Q: What does DFT-r2SCAN give for the cesium indium oxide CsIn3O5 (space group Pnma)?
A: The C_V,m at 50 K is 47.7 J/(mol K), the C_V,m at 100 K is 95.4 J/(mol K), the C_V,m at 200 K is 156.6 J/(mol K), the C_V,m at 298 K is 186.3 J/(mol K), the C_V,m at 600 K is 213.3 J/(mol K) and the C_V,m at 1000 K is 220.5 J/(mol K).